Simulation summary

With r2SCAN+U, we obtain for Sr2TiMoO6 in No. 47 a number of electrons in occupied 3d states per Ti atom of 2.0, an E$_F$-referenced center of mass of the occupied Ti 3d partial DOS of -5.20 eV, a number of electrons in occupied 4d states per Mo atom of 3.8, an E$_F$-referenced center of mass of the occupied Mo 4d partial DOS of -4.60 eV, a number of electrons in occupied 2p states per O atom of 5.1 and an E$_F$-referenced center of mass of the occupied O 2p partial DOS of -4.43 eV.
With DFT (r2SCAN), we obtain for Pd7Au in Fm-3m a magnetization M of 0.28 μ_B/atom.
With r2SCAN with spin–orbit coupling, we obtain for Ti4CrPd3 in P4/mmm an orbital contribution to the Cr magnetic moment with spins oriented along the c axis of -0.012 Bohr magnetons.
With DFT (r2SCAN), we obtain for Mg$_3$In$_3$Sn intermetallic in P6$_3$/m a magnitude of the In quadrupole coupling constant of 130 MHz, a maximum indium nuclear quadrupole resonance (NQR) frequency of 21.6 MHz, an EFG V$_{zz}$ (Sn) of 8.15 ×10²¹ V/m² and an EFG asymmetry parameter η at the Sn site of 0.00.